Simulation summary

lanthanum silver silicide (La₂AgSi) (Fm3̄m) was studied in PET-OMAD-S (machine-learned potential), where its unit cell volume equals 403.7 Å³ and its number of formula units Z equals 4.
Within r²SCAN, yttrium neptunium nitride (Y₄NpN₅) (I4/m) is found to have a unit cell volume (20 atoms) of 294.0 Å³.
Cu₂HgSiTe₂Se₂ (C2) was studied in r2SCAN+rVV10, where its unit cell volume equals 396.5 Å³ and its number of formula units Z equals 2.
tripotassium hydrogen diselenate (C2/m) was studied in GGA-PBEsol, where its volume of the conventional unit cell (Z = 2) equals 437.7 Å³ and its volume per atom equals 15.63 Å³.
Within rev-vdW-DF2, 1T-iridium ditelluride is found to have a volume of the conventional unit cell (Z = 1) of 77.15 Å³.
Within GGA-PBEsol, WMo₂ intermetallic (I4/mmm) is found to have a unit-cell volume of 92.65 Å³ and a number of atoms in the cell of 6.
Within GGA-PBEsol, nickel boride (NiB₂) (P6₃/mmc) is found to have a unit cell volume (6 atoms) of 47.25 Å³.
α-cadmium diphosphide was studied in SevenNet-0 (machine-learned potential), where its volume of the unit cell equals 288.7 Å³ and its number of formula units Z equals 4.
Within r²SCAN, MgNiRuAl intermetallic (F4̄3m) is found to have a unit-cell volume of 210.7 Å³ and a number of formula units Z of 4.
Within SevenNet-l3i5 (machine-learned potential), platinum nickel germanide (Pt₄NiGe₅) (P3m1) is found to have a unit cell volume of 174.4 Å³ and a number of formula units Z of 1.
Within GGA-PBEsol, barium zinc indium germanide (Ba₆ZnIn₃Ge₄) (C2) is found to have a cell volume V of 906.7 Å³ and a number of formula units Z of 2.
Within GGA-PBEsol, rubidium mercury tin telluride (Rb₂HgSnTe₄) (I4̄2m) is found to have a unit cell volume of 714.1 Å³ and a number of atoms in the cell of 16.
scandium iridium telluride (Sc₆IrTe₂) (P6̄2m) was studied in GGA-PBEsol, where its unit cell volume equals 192.1 Å³ and its number of formula units Z equals 1.
Within HSE, ZrGe2 (Cmcm) is found to have a unit cell volume (12 atoms) of 216.7 Å³ and a volume per atom of 18.06 Å³.
BaRhO3 (Cmcm) was studied in r²SCAN, where its unit cell volume equals 266.4 Å³ and its number of formula units Z equals 4.
Within r2SCANh, kesterite Ag₂ZnSiSe₄ is found to have a cell volume V (16 atoms) of 385.4 Å³ and a volume per atom of 24.09 Å³.